Q: What does r2SCAN give for Y2CoGe4 [Amm2]?
A: The reflectance (450 nm) is 49 %, the reflectance (550 nm) is 48 %, the reflectance (633 nm) is 48 % and the reflectance (650 nm) is 47 %.

Task: estimate the r2SCAN result for SrCu2P2 [I4/mmm].
Answer: reflectance (450 nm) 43 %, reflectance (550 nm) 45 %, reflectance (633 nm) 43 % and reflectance (650 nm) 43 %

Q: What does r²SCAN+rVV10 give for KCuScSe3 [P21/m]?
A: The reflectance (450 nm) is 23 %, the reflectance (550 nm) is 17 %, the reflectance (633 nm) is 16 % and the reflectance (650 nm) is 15 %.

Q: What does r2SCAN give for the Ca-Pd-Ag compound Ca3Pd2Ag7 [R-3m]?
A: The reflectance (450 nm) is 51 %, the reflectance (550 nm) is 55 %, the reflectance (633 nm) is 70 % and the reflectance (650 nm) is 73 %.